Calculated properties

r2SCAN+rVV10 run on Tl2NpCl4F2 [C2/m] finished: heat of formation = -2.26 eV atom⁻¹